First-principles data

PBEsol gives CrB-type niobium monoboride (-0.5% uniaxial strain along [010]) a longest B–X distance (X = first-shell neighbor) of 1.878 Å and an average transverse strain of 0.096 %.
PBEsol predicts that FeNi3B2 (Fmm2) (remark: not the ground state) has a longest B–X distance (X = first-shell neighbor) of 2.131 Å.